Compound, Space group, Theory, Net magnetic moment [μB/formula unit]
VPd6Au3, P21/m, r2SCAN meta-GGA, 1.64